1. monoclinic Pt8Rh2Zr [C2/m]: DFT-r2SCAN plasma frequency 3.64 eV, √⟨v_F²⟩ 2.78 ×10⁵ m/s, λ × ρ0 11.9 ×10⁻¹⁶ Ω m², minimum unscreened plasma frequency 3.26 eV, maximum plasma energy ħω_p 4.05 eV, resistivity scaling figure of merit ρλ for the best axis 9.65 ×10⁻¹⁶ Ω m²
2. orthorhombic barium zinc fluoride [Cmc2_1]: DFT-r2SCAN (remark: without LO-TO splitting) highest Γ-point phonon frequency 485 cm⁻¹